DFT results

We ran r2SCAN meta-GGA on CuSbF₆ in Fm3̄m and found that its net moment per formula unit is 0.08 μB. We ran r2SCAN meta-GGA on LaRuGe in P4/nmm and found that its net moment per formula unit is 0.00 μB. When CuGe₂As₃ in Cc is calculated with r2SCAN meta-GGA, the net magnetic moment per f.u. is 0.00 μB. We ran r2SCAN meta-GGA on Ta₃Mo₂Os in Cmmm and found that its magnetic moment is 0.00 μB/formula unit. We ran r2SCAN meta-GGA on Mg₂InB₂ in P6̄m2 and found that its total spin moment is 0.00 μB per formula unit. When YBiTe₃ in R3m is calculated with r2SCAN+rVV10, the total magnetic moment per formula unit is 0.00 μB. When CdCuF₄ in P4/mmm is calculated with r2SCAN meta-GGA (remark: not the ground state), the total magnetic moment per formula unit is 0.00 μB. When TaCo₃ in I4/mmm is calculated with DFT (PBEsol), the total spin moment is 1.98 μB per formula unit. When SnS in Ama2 is calculated with r2SCAN+rVV10, the total spin moment is 0.00 μB per formula unit. When Th2SnO2 in I4/mmm is calculated with r2SCAN meta-GGA, the total magnetic moment is 0.00 μB per formula unit. When Pb2Bi2SnTe2Se2S2 in R-3m is calculated with HSE06+D3, the net moment is 0.00 μB/formula unit. When CrCoP in Pnma is calculated with DFT (PBEsol), the net moment is 1.59 μB/formula unit.